Computed values

Compound  Symmetry  Case  Method  Remark  Result  observed
thallium tungstate  P-3m1  -  GW (G₀W₀@r2SCAN)  -  calculated direct band gap 5.26 eV; spectral weight of the quasiparticle peak at the VBM 0.78; renormalisation factor Z at the conduction-band minimum 0.83; calculated fundamental gap including spin–orbit effects 4.83 eV; calculated Eg^dir (with SOC) 5.05 eV  -
Ni3Sb(PO4)4  Pm  -  r2SCAN+U  -  magnetisation μ0M 0.22 T; electron spin polarisation at εF 100 %  -
TiMnRhIr  F-43m  -  r²SCAN  -  R(450 nm) 56 %; R(550 nm) 55 %; R(633 nm) 51 %; R(650 nm) 52 %  -
Zr6AgAu  I4/mmm  -  r²SCAN  -  imaginary part of the dielectric constant due to interband transitions at 0.5 eV 80; imaginary part of the dielectric constant due to interband transitions at 0.75 eV 54; imaginary part of the dielectric constant due to interband transitions at 1 eV 45; imaginary part of the dielectric constant due to interband transitions at 1.25 eV 42; imaginary part of the dielectric constant due to interband transitions at 1.5 eV 35; imaginary part of the dielectric constant due to interband transitions at 2 eV 26  -
NbIr3(110) [Pm-3m] on a SnO2(110) [P42/mnm] substrate  -  -  r2SCAN+rVV10 with HSE06 band edges  this method failed a lab check: a barrier's change between two metals on one substrate  electron injection barrier -0.0411 eV; hole injection barrier 2.89 eV  -
Cs2NiO2  I4/mmm  -  HSE  -  calculated Eg 4.18 eV  -
Sr3Rh2O6  R-3c  evaluated at temperature T = 600 K  r²SCAN  -  cutoff frequency for 50% of the phonon heat transport in 100 nm grains 77 cm-1; cutoff frequency for 90% of the phonon heat transport in 100 nm grains 240 cm-1  -
Sr4GaON3  Pbca  -  r²SCAN  -  density 4.98 g/cm^3; energy relative to the most stable decomposition products 65 meV per atom; cohesive energy (E_coh) 4.25 eV atom⁻¹  density 4.764 g/cm³ (orthorhombic, single crystal, 150 K, calculated from X-ray cell)
C10H9ClO2  P-1  -  r2SCAN+rVV10  -  EFG tensor eigenvalue Vzz for Cl 34.6 ×10²¹ V/m²; EFG asymmetry parameter η at the Cl site 0.16; magnitude of e²qQ/h at the Cl site 68.3 MHz; max. NQR freq. (Cl) 34.3 MHz  -
LiBa2B5O10  P21/m  -  r2SCAN shifted to the HSE06 gap  -  principal refractive index at 589 nm (axis inclined 32° to c) 1.65; refractive index along the b axis at 589 nm 1.67; refractive index at 589 nm in a direction 47° from the a axis 1.68  -
Na2UF6  P-3  -  r2SCAN+U  -  Pugh ratio (K/G) 1.88; vl 4.31 km/s; shear wave velocity 2.40 km/s; average elastic wave velocity vm 2.68 km/s; Debye characteristic temperature 341 K; amorphous limit of the lattice thermal conductivity 0.93 W/(m·K)  -
Rb2NaAgSe2  Ibam  -  r2SCAN+rVV10  -  energy above the convex hull 13 meV per atom; cohesive energy (E_coh) 2.94 eV atom⁻¹; density 4.43 g/cm^3  -